Computed values

According to r2SCAN, monoclinic HfTiNbVO₈ (space group Pm) (remark: another spin order may be lower) has a magnetic moment per formula unit of 2.01 μB.